Computed values

formula & space group & theory & cell volume (Z = 4) [Å³] \\
\hline
BiNi$_{2}$AsO$_{6}$ & Cmcm, No. 63 & PBE+U & 530.4 \\